HSE06 with spin–orbit coupling predicts that electrons in KInBr3 (P-3) has a Seebeck coefficient at 600 K (doping 1e+18 per cm³) of -564 μV/K, a Seebeck coefficient at 600 K (doping 1e+19 per cm³) of -367 μV/K and a Seebeck coefficient at 600 K (doping 1e+20 per cm³) of -180 μV/K. r²SCAN with spin–orbit coupling predicts that mobile electrons in tin selenohypodiphosphate (P2₁/c) has a Seebeck coefficient at 600 K (doping 1e+18 per cm³) of -591 μV/K, a Seebeck coefficient at 600 K (doping 1e+19 per cm³) of -393 μV/K, a Seebeck coefficient at 600 K (doping 1e+20 per cm³) of -196 μV/K and a Seebeck coefficient at 600 K (doping 1e+21 per cm³) of -48 μV/K. r²SCAN with spin–orbit coupling gives mobile electrons in Ba₃In₂O₅Cl₂ (I4/mmm) a Seebeck coefficient at 600 K (doping 1e+18 per cm³) of -460 μV/K, a Seebeck coefficient at 600 K (doping 1e+19 per cm³) of -267 μV/K and a Seebeck coefficient at 600 K (doping 1e+20 per cm³) of -102 μV/K. HSE06 with spin–orbit coupling predicts that p-type carriers in AlGeSe (R-3m) has a Seebeck coefficient at 600 K (doping 1e+18 per cm³) of 483 μV/K, a Seebeck coefficient at 600 K (doping 1e+19 per cm³) of 288 μV/K and a Seebeck coefficient at 600 K (doping 1e+20 per cm³) of 128 μV/K. HSE06 with spin–orbit coupling gives p-type carriers in La₃TaO₇ (P-1) (remark: The holes are so heavy that they may hop rather than move in bands, which the calculation assumes) a Seebeck coefficient at 600 K (doping 1e+18 per cm³) of 819 μV/K, a Seebeck coefficient at 600 K (doping 1e+19 per cm³) of 621 μV/K, a Seebeck coefficient at 600 K (doping 1e+20 per cm³) of 423 μV/K and a Seebeck coefficient at 600 K (doping 1e+21 per cm³) of 225 μV/K. r²SCAN with spin–orbit coupling predicts that p-type carriers in ordered Cd₀.₂₅Zn₀.₇₅Se (Amm2) has a Seebeck coefficient at 600 K (doping 1e+18 per cm³) of 600 μV/K, a Seebeck coefficient at 600 K (doping 1e+19 per cm³) of 404 μV/K, a Seebeck coefficient at 600 K (doping 1e+20 per cm³) of 223 μV/K and a Seebeck coefficient at 600 K (doping 1e+21 per cm³) of 90 μV/K. r²SCAN with spin–orbit coupling gives electrons in LiGe (I41/a) (remark: The undoped crystal's own electrons and holes change the coefficient by 10 μV/K or more up to 10²⁰ per cm³ at 300 K, up to 10²¹ at 600 K and up to 10²¹ at 900 K, and the second set's often at heavier doping and lower temperature too. Those values, of which some even have their sign reversed, hang on the overlap, and on giving electrons and holes the same relaxation time. r2SCAN can close a real gap. HSE06 gives these bands no gap) a Seebeck coefficient at 600 K (doping 1e+18 per cm³) of -3 μV/K, a Seebeck coefficient at 600 K (doping 1e+19 per cm³) of -4 μV/K, a Seebeck coefficient at 600 K (doping 1e+20 per cm³) of -19 μV/K and a Seebeck coefficient at 600 K (doping 1e+21 per cm³) of -66 μV/K. HSE06 with spin–orbit coupling predicts that mobile electrons in Ca₄Ni₃C₅ (C2/m) has a Seebeck coefficient at 600 K (doping 1e+18 per cm³) of -7 μV/K, a Seebeck coefficient at 600 K (doping 1e+19 per cm³) of -7 μV/K, a Seebeck coefficient at 600 K (doping 1e+20 per cm³) of -8 μV/K and a Seebeck coefficient at 600 K (doping 1e+21 per cm³) of -25 μV/K. r²SCAN with spin–orbit coupling gives holes in antifluorite Rb2O (Fm-3m) a Seebeck coefficient at 600 K (doping 1e+18 per cm³) of 902 μV/K, a Seebeck coefficient at 600 K (doping 1e+19 per cm³) of 704 μV/K, a Seebeck coefficient at 600 K (doping 1e+20 per cm³) of 506 μV/K and a Seebeck coefficient at 600 K (doping 1e+21 per cm³) of 308 μV/K. HSE06 with spin–orbit coupling gives mobile electrons in Ba₆TeSe₃S₂ (C2/m) a Seebeck coefficient at 600 K (doping 1e+18 per cm³) of -584 μV/K, a Seebeck coefficient at 600 K (doping 1e+19 per cm³) of -386 μV/K, a Seebeck coefficient at 600 K (doping 1e+20 per cm³) of -198 μV/K and a Seebeck coefficient at 600 K (doping 1e+21 per cm³) of -58 μV/K. r²SCAN with spin–orbit coupling gives mobile electrons in NaZn₂(HPO₄)(PO₄) (P-1) a Seebeck coefficient at 600 K (doping 1e+18 per cm³) of -498 μV/K, a Seebeck coefficient at 600 K (doping 1e+19 per cm³) of -302 μV/K and a Seebeck coefficient at 600 K (doping 1e+20 per cm³) of -128 μV/K. HSE06 with spin–orbit coupling gives p-type carriers in ordered CdSe₀.₅S₀.₅ (P3m1) a Seebeck coefficient at 600 K (doping 1e+18 per cm³) of 576 μV/K, a Seebeck coefficient at 600 K (doping 1e+19 per cm³) of 381 μV/K, a Seebeck coefficient at 600 K (doping 1e+20 per cm³) of 208 μV/K and a Seebeck coefficient at 600 K (doping 1e+21 per cm³) of 85 μV/K. r²SCAN with spin–orbit coupling predicts that mobile electrons in CdGaAsS (R3m) has a Seebeck coefficient at 600 K (doping 1e+18 per cm³) of -267 μV/K and a Seebeck coefficient at 600 K (doping 1e+19 per cm³) of -108 μV/K. HSE06 with spin–orbit coupling gives p-type carriers in Cu₃GaAl₂Se₆ (C2) a Seebeck coefficient at 600 K (doping 1e+18 per cm³) of 620 μV/K, a Seebeck coefficient at 600 K (doping 1e+19 per cm³) of 423 μV/K, a Seebeck coefficient at 600 K (doping 1e+20 per cm³) of 242 μV/K and a Seebeck coefficient at 600 K (doping 1e+21 per cm³) of 106 μV/K. HSE06 with spin–orbit coupling gives mobile electrons in BaBiNbO₆ (P-31c) a Seebeck coefficient at 600 K (doping 1e+18 per cm³) of -611 μV/K, a Seebeck coefficient at 600 K (doping 1e+19 per cm³) of -413 μV/K, a Seebeck coefficient at 600 K (doping 1e+20 per cm³) of -218 μV/K and a Seebeck coefficient at 600 K (doping 1e+21 per cm³) of -50 μV/K. r²SCAN with spin–orbit coupling predicts that mobile electrons in InNb₃O₉ (P2₁) has a Seebeck coefficient at 600 K (doping 1e+18 per cm³) of -623 μV/K, a Seebeck coefficient at 600 K (doping 1e+19 per cm³) of -426 μV/K, a Seebeck coefficient at 600 K (doping 1e+20 per cm³) of -236 μV/K and a Seebeck coefficient at 600 K (doping 1e+21 per cm³) of -89 μV/K. r²SCAN with spin–orbit coupling gives p-type carriers in ordered Sb₂Te₁.₅Se₁.₅ (Cm) (remark: The undoped crystal's own electrons and holes change the coefficient by 10 μV/K or more up to 10¹⁸ per cm³ at 300 K, up to 10¹⁹ at 600 K and up to 10²⁰ at 900 K, and the second set's often at heavier doping and lower temperature too. Those values hang on the gap, and on giving electrons and holes the same relaxation time. r2SCAN usually makes a gap too narrow. HSE06 gives these bands a gap of 0.06 eV) a Seebeck coefficient at 600 K (doping 1e+18 per cm³) of 58 μV/K, a Seebeck coefficient at 600 K (doping 1e+19 per cm³) of 203 μV/K, a Seebeck coefficient at 600 K (doping 1e+20 per cm³) of 186 μV/K and a Seebeck coefficient at 600 K (doping 1e+21 per cm³) of 57 μV/K. HSE06 with spin–orbit coupling gives electrons in Ca2Ag3TaO6 (C2/m) a Seebeck coefficient at 600 K (doping 1e+18 per cm³) of -535 μV/K, a Seebeck coefficient at 600 K (doping 1e+19 per cm³) of -339 μV/K, a Seebeck coefficient at 600 K (doping 1e+20 per cm³) of -157 μV/K and a Seebeck coefficient at 600 K (doping 1e+21 per cm³) of -59 μV/K. r²SCAN with spin–orbit coupling gives electrons in Ag3CrO4F (P-43m) (remark: The undoped crystal's own electrons and holes change the coefficient by 10 μV/K or more up to 10¹⁸ per cm³ at 900 K, and the second set's often at heavier doping and lower temperature too. Those values hang on the gap, and on giving electrons and holes the same relaxation time. r2SCAN usually makes a gap too narrow. HSE06 gives these bands a gap of 2.45 eV) a Seebeck coefficient at 600 K (doping 1e+18 per cm³) of -782 μV/K, a Seebeck coefficient at 600 K (doping 1e+19 per cm³) of -584 μV/K, a Seebeck coefficient at 600 K (doping 1e+20 per cm³) of -386 μV/K and a Seebeck coefficient at 600 K (doping 1e+21 per cm³) of -201 μV/K. r²SCAN with spin–orbit coupling gives p-type carriers in La₂AuP₂O (C2/m) (remark: The undoped crystal's own electrons and holes change the coefficient by 10 μV/K or more up to 10¹⁹ per cm³ at 300 K, up to 10²⁰ at 600 K and up to 10²⁰ at 900 K, and the second set's often at heavier doping and lower temperature too. Those values, of which some even have their sign reversed, hang on the gap, and on giving electrons and holes the same relaxation time. r2SCAN usually makes a gap too narrow. HSE06 gives these bands a gap of 0.18 eV) a Seebeck coefficient at 600 K (doping 1e+18 per cm³) of -29 μV/K, a Seebeck coefficient at 600 K (doping 1e+19 per cm³) of -14 μV/K, a Seebeck coefficient at 600 K (doping 1e+20 per cm³) of 87 μV/K and a Seebeck coefficient at 600 K (doping 1e+21 per cm³) of 26 μV/K. r²SCAN with spin–orbit coupling gives p-type carriers in aluminum phosphate (P6₂22) (remark: The holes are so heavy that they may hop rather than move in bands, which the calculation assumes) a Seebeck coefficient at 600 K (doping 1e+18 per cm³) of 851 μV/K, a Seebeck coefficient at 600 K (doping 1e+19 per cm³) of 653 μV/K, a Seebeck coefficient at 600 K (doping 1e+20 per cm³) of 454 μV/K and a Seebeck coefficient at 600 K (doping 1e+21 per cm³) of 256 μV/K. HSE06 with spin–orbit coupling predicts that p-type carriers in covellite copper(II) sulfide has a Seebeck coefficient at 600 K (doping 1e+18 per cm³) of 9 μV/K, a Seebeck coefficient at 600 K (doping 1e+19 per cm³) of 9 μV/K and a Seebeck coefficient at 600 K (doping 1e+20 per cm³) of 9 μV/K. HSE06 with spin–orbit coupling gives mobile electrons in SrSi(AsO₄)₂ (C2/m) a Seebeck coefficient at 600 K (doping 1e+18 per cm³) of -485 μV/K, a Seebeck coefficient at 600 K (doping 1e+19 per cm³) of -290 μV/K and a Seebeck coefficient at 600 K (doping 1e+20 per cm³) of -118 μV/K. HSE06 with spin–orbit coupling predicts that electrons in Na3PaF8 (I4/mmm) (remark: The electrons are so heavy that they may hop rather than move in bands, which the calculation assumes) has a Seebeck coefficient at 600 K (doping 1e+18 per cm³) of -860 μV/K, a Seebeck coefficient at 600 K (doping 1e+19 per cm³) of -662 μV/K, a Seebeck coefficient at 600 K (doping 1e+20 per cm³) of -463 μV/K and a Seebeck coefficient at 600 K (doping 1e+21 per cm³) of -262 μV/K.